tetragonal MnNi<sub>2</sub>Pd<sub>9</sub> in P4/mmm, no. 123 was studied in r2SCAN, where its (ρλ)_max (worst transport axis) equals 10.4 ×10⁻¹⁶ Ω m² and its transport spin polarisation equals 47 %.
Within r2SCAN, orthorhombic Y<sub>5</sub>MgAg<sub>6</sub> in Immm, no. 71 is found to have a (ρλ)_max (worst transport axis) of 20.1 ×10⁻¹⁶ Ω m².